DFT results

At the HSE06+SOC level, mobile holes (h⁺) in Ba₂TiS₄ (space group Pnma) shows an absolute Seebeck coefficient S(T = 900 K) at doping level N = 1e+18 cm⁻³ of 741 μV/K, an absolute Seebeck coefficient S(T = 900 K) at doping level N = 1e+19 cm⁻³ of 542 μV/K, an absolute Seebeck coefficient S(T = 900 K) at doping level N = 1e+20 cm⁻³ of 346 μV/K and an absolute Seebeck coefficient S(T = 900 K) at doping level N = 1e+21 cm⁻³ of 160 μV/K.